First-principles data

[r2SCAN+rVV10] triclinic Sb4O2S3 in P-1, triclinic: conventional cell volume = 430.0 Å³, number of atoms in the cell = 18
[MACE-MPA-0 (machine-learned potential)] orthorhombic Ga2InN2Sb in Imm2, orthorhombic: unit cell volume = 209.2 Å³, number of atoms in the cell = 12
[SCAN] Hf2Zr3TiN6 in P-62m: unit cell volume (Z = 1) = 137.1 Å³
[DFT-r2SCAN] tetragonal Al4GaN2Sb3 in I-4m2, tetragonal: volume of the conventional unit cell (Z = 2) = 389.2 Å³
[r2SCAN+D4] WTe2O7 in Pmn21: volume of the unit cell = 314.6 Å³, number of atoms in the cell = 20
[DFT-r2SCAN] tetragonal Fe5Si2B in I4/mcm, tetragonal: volume of the unit cell = 335.7 Å³, number of formula units Z = 4, volume per atom = 10.49 Å³
[DFT-r2SCAN] tetragonal FeYGe in I4/mmm, tetragonal: unit cell volume = 227.6 Å³, number of atoms in the cell = 12
[vdW-DF2] trigonal ZnMg2O3 in P3m1, trigonal: conventional cell volume (Z = 2) = 151.2 Å³, volume per atom = 12.60 Å³
[r2SCAN+U] monoclinic VFe3Co2O8 in C2/m, monoclinic: unit cell volume = 296.5 Å³, number of atoms in the cell = 28
[r2SCAN+rVV10] monoclinic BiN3O9 in P21/c, monoclinic: cell volume V (52 atoms) = 668.2 Å³
[DFT-r2SCAN] monoclinic PdRb2I5 in C2/m, monoclinic: unit-cell volume (Z = 4) = 1397 Å³
[r2SCAN+rVV10] trigonal PtPdPo2 in P-3m1, trigonal: unit-cell volume = 93.04 Å³, number of atoms in the cell = 4
[SevenNet-0 (machine-learned potential)] orthorhombic Sn2Zr4Hf2Ge in Amm2, orthorhombic: conventional cell volume (18 atoms) = 398.7 Å³
[PET-OMat-S (machine-learned potential)] Ba2TlP2 in Cmc21: unit cell volume = 671.3 Å³, number of formula units Z = 4
[DFT-PBEsol] half-Heusler NiHfSi: volume of the unit cell = 187.2 Å³, number of formula units Z = 4
[rVV10] rhombohedral CS14 in R-3m, rhombohedral: cell volume V (hexagonal axes, 45 atoms) = 1143 Å³